| formula | space group | functional | result |
|---|---|---|---|
| Pt2PdY4 | R-3m, #166 | DFT (r2SCAN) | electric field gradient Vzz at Pd 0.44 ×10²¹ V/m²; η of the EFG at Pd 0.00; unsigned quadrupole coupling constant (QCC) of Pd 6.99 MHz; highest ν_NQR(Pd) 2.10 MHz |
| BiPbNa | Cmc2_1, #36 | r2SCAN+rVV10 | electric field gradient Vzz at Bi 18.7 ×10²¹ V/m²; η of the EFG at Bi 0.12; unsigned quadrupole coupling constant (QCC) of Bi 191 MHz; highest ν_NQR(Bi) 31.8 MHz |
| PdDy2Ge6 | Cmce, #64 | DFT (r2SCAN) | electric field gradient Vzz at Pd -4.46 ×10²¹ V/m²; η of the EFG at Pd 0.07; unsigned quadrupole coupling constant (QCC) of Pd 71.2 MHz; highest ν_NQR(Pd) 21.3 MHz |
| C12H12Cl4N2O2U | P-1, #2 | r2SCAN+rVV10 | electric field gradient Vzz at O 0.23 ×10²¹ V/m²; η of the EFG at O 0.09; unsigned quadrupole coupling constant (QCC) of O 0.142 MHz; highest ν_NQR(O) 0.043 MHz |
| Ag2RbFrTe2 | P-3m1, #164 | r2SCAN+rVV10 | electric field gradient Vzz at Fr -18.8 ×10²¹ V/m²; η of the EFG at Fr 0.00; electric field gradient Vzz at Rb -1.57 ×10²¹ V/m²; η of the EFG at Rb 0.00; unsigned quadrupole coupling constant (QCC) of Rb 5.07 MHz; highest ν_NQR(Rb) 2.53 MHz |
| Ti4V2Si3C3 | C2/c | DFT (r2SCAN) | electric field gradient Vzz at V 0.53 ×10²¹ V/m²; η of the EFG at V 0.18; unsigned quadrupole coupling constant (QCC) of V 0.672 MHz; highest ν_NQR(V) 0.143 MHz |
| WCrTlO6 | P312, #149 | r2SCAN+U | electric field gradient Vzz at W 10.2 ×10²¹ V/m²; η of the EFG at W 0.00; electric field gradient Vzz at O 5.34 ×10²¹ V/m²; η of the EFG at O 0.86; unsigned quadrupole coupling constant (QCC) of O 3.31 MHz; highest ν_NQR(O) 0.894 MHz |
| Cs2PbTe2O6 | R-3m, #166 | DFT (r2SCAN) | electric field gradient Vzz at Te -38.7 ×10²¹ V/m²; η of the EFG at Te 0.00; electric field gradient Vzz at O 10.2 ×10²¹ V/m²; η of the EFG at O 0.04; unsigned quadrupole coupling constant (QCC) of O 6.32 MHz; highest ν_NQR(O) 1.90 MHz |